C$_{18}$H$_{34}$B$_2$FeN$_2$ (P$\bar{1}$), iron-57 Mössbauer spectra by r2SCAN+rVV10 → isomer shift (IS) at the Fe site relative to α-Fe 0.40 mm/s, Fe quadrupole splitting 1.94 mm/s, principal component of the electric field gradient at the iron site 11.7 ×10²¹ V/m², Fe quadrupolar asymmetry parameter η$_Q$ 0.05